hexagonal Rb3V2Br9 (P6_3/mmc); r2SCAN+U+rVV10; electron density of states mass: 0.96 m_e; effective density of conduction states at 300 K: 2.3e+19 per cm³; distance to the next conduction band of its spin: 0.00 eV; distance to the conduction bottom of the other spin: 1.14 eV; hole mass: 3.7 m_e; hole density of states mass: 3.9 m_e
monoclinic Mg3SeS2 (Cc), conduction electrons; r2SCAN+SOC; highest power factor over relaxation time (with a coefficient of at least 100 microvolt per K, 300 K): 2.1 ×10¹⁰ W/(m K² s); highest power factor over relaxation time (with a coefficient of at least 100 microvolt per K, 600 K): 21 ×10¹⁰ W/(m K² s)
La2CuSe (Cmcm); r2SCAN+rVV10; interband ε2 (0.5 eV): 78; interband ε2 (0.75 eV): 44; interband ε2 (1 eV): 26; interband ε2 (1.25 eV): 17; interband ε2 (1.5 eV): 10; interband ε2 (2 eV): 5.5
Pt2Au (I4/mmm); DFT (r2SCAN); permittivity at 633 nm (ε1): -17; permittivity at 633 nm (ε2): 20
cubic BN (F-43m), C on the B site next to Mg on the B site (CB–MgB); PBE0; binding energy (positive if they attract) (C_B(+1) + Mg_B(0) → C_B–Mg_B(+1)): 0.29 eV; binding energy (positive if they attract) (C_B(+1) + Mg_B(-1) → C_B–Mg_B(0)): 0.80 eV; binding energy (positive if they attract) (C_B(-1) + Mg_B(-1) → C_B–Mg_B(-2)): 0.06 eV
triclinic Sr3CoNbN4 (P-1); DFT (r2SCAN); largest atomic moment: 1.73 μB; magnetisation: 0.00 T; lead of parallel spins over the best other order: -4 meV per magnetic atom
tetragonal GaAl4As5 (I-4m2), -1% uniaxial strain along [110]; hybrid DFT (HSE06); electron effective mass: 0.32 m_e
orthorhombic ZrTiMo(101) surface (Imma); DFT (r2SCAN); surface energy: 2.17 J/m2
tetragonal MoCo2Ru (P4/mmm); DFT (r2SCAN); formation energy: 0.12 eV/atom
tetragonal NaInGeO4 (I-4); SevenNet-l3i5 (machine-learned potential) (remark: without LO-TO splitting); highest zone-center phonon: 743 cm-1
orthorhombic Ca2Zn2Sn (Cmmm), tin-119 Mössbauer spectra; DFT (r2SCAN); isomer shift against CaSnO3 or SnO2 (Sn): 1.97 mm/s; quadrupole splitting (Sn): 1.65 mm/s; field gradient Vzz (Sn): -18.0 ×10²¹ V/m²; field gradient's asymmetry (Sn): 0.81
trigonal Er2O2S (P-3m1); DFT (r2SCAN); electrons per atom (filled shells, Er 5d): 1.4; band centre from the valence band top (filled shells, Er 5d): -3.14 eV; electrons per atom (filled shells, O 2p): 4.9; band centre from the valence band top (filled shells, O 2p): -2.83 eV; electrons per atom (filled shells, S 3p): 4.8; band centre from the valence band top (filled shells, S 3p): -1.63 eV
orthorhombic Ca3CdO4 (Pmmn); r2SCAN+rVV10; volume: 15.9 Å³/atom
trigonal IrPt2Al2 (P-3m1); DFT (PBEsol); lowest optical phonon at the zone centre (negative if imaginary): 119.7 cm⁻¹
monoclinic NiTi, +1.2% shear strain between [100] and [010]; DFT (r2SCAN) (remark: without LO-TO splitting); highest zone-center phonon: 258 cm-1
tetragonal V2Ru3In (P4/mmm); DFT (r2SCAN); Curie temperature: 127 K; mean field temperature: 157 K; Curie Weiss temperature: 157 K; magnon bandwidth: 298 meV